crystal, space group, case, functional, result
hexagonal BaCu2Al intermetallic, P63/mmc, -, hybrid DFT (HSE06), lowest ω_opt(Γ) (< 0 if imaginary) 29.79 cm^-1
hexagonal Mo2Cu3Ni intermetallic, P-6m2, -, PET-OMat-S (machine-learned potential), lowest ω_opt(Γ) (< 0 if imaginary) 59.91 cm^-1
trigonal Fe7Al2 intermetallic, P-3m1, external pressure of 9 GPa, CHGNet 0.3.0 (machine-learned potential), lowest ω_opt(Γ) (< 0 if imaginary) 87.86 cm^-1
orthorhombic Ag3NiCu2Sn2 intermetallic, Amm2, -, DFT (PBEsol), lowest ω_opt(Γ) (< 0 if imaginary) 57.63 cm^-1
monoclinic C6H4Br2O2Te, Pc, -, rVV10, lowest ω_opt(Γ) (< 0 if imaginary) 18.02 cm^-1
tetragonal Na2TeCl4I2, I4/m, -, DFT (r2SCAN), "lowest ω_opt(Γ) (< 0 if imaginary) -36.44 cm^-1; relative permittivity εr (electronic contribution, averaged over directions) 5.960; n_avg (long-wavelength limit, mean over directions) 2.441"
trigonal Ta2CO, P-3m1, -, DFT (PBEsol), lowest ω_opt(Γ) (< 0 if imaginary) 70.93 cm^-1; phonon contribution to the basal-plane electrical resistivity at room temperature 35.73 μΩ cm; phonon-limited resistivity along the c axis at room temperature 244.7 μΩ cm; e-ph coupling constant 0.634; mean free path of electrons at room temperature 3.540 nm
BeHg4S5, I-4, -, DFT (PBEsol), lowest ω_opt(Γ) (< 0 if imaginary) 30.88 cm^-1
tetragonal Ca4PbTe5 (calcium lead telluride), I4/mmm, -, DFT (PBEsol), lowest ω_opt(Γ) (< 0 if imaginary) 26.95 cm^-1
tetragonal Sc3ZrCu2 intermetallic, P4/mmm, "+2.4% biaxial strain parallel to (001), zero out-of-plane strain", DFT (r2SCAN), lowest ω_opt(Γ) (< 0 if imaginary) 89.43 cm^-1
orthorhombic AuF2 (gold fluoride), Cmce, uniaxial [001] strain of -2%, HSE06+D3(BJ), lowest ω_opt(Γ) (< 0 if imaginary) -422.8 cm^-1
rhombohedral CuCNSe, R3m, in the unit cell of CuCNS, DFT (PBEsol), "lowest ω_opt(Γ) (< 0 if imaginary) 87.41 cm^-1; relative permittivity εr (electronic contribution, averaged over directions) 5.566; n_avg (long-wavelength limit, mean over directions) 2.359; ne − no 0.521"